Calculated properties

| compound | space group | case | theory | mean outward shift of the defect site's first shell of neighbours [Å] | largest shift of a host atom [Å] |
|---|---|---|---|---|---|
| In2AlSb3 | I-4m2 | neutral Al-on-In antisite, 30-atom cell | PBE | -0.131 | 0.136 |
| Sb2STe2 | P1 | neutral Te-on-Sb antisite (site 3 of 6), 30-atom cell | PBE+D3(BJ) | 0.039 | 0.181 |
| NaBiAsBr | R3m | neutral As vacancy, 28-atom cell | r2SCAN+D3(BJ) | -0.070 | 0.211 |
| HfTiZr2O8 | C222 | neutral O vacancy (next to 1 Hf, 1 Ti and 1 Zr), 36-atom cell | r2SCAN | 0.023 | 0.102 |
| CrOCl | Pmmn, no. 59 | neutral V_O center, 24 atoms per supercell | r2SCAN+rVV10 | -0.008 | 0.060 |